Simulation summary

## ordered Si0.5Ge0.5S2 (I-4), -1% equibiaxial strain in (100)
GGA-PBEsol results
electron effective mass: 0.74 mₑ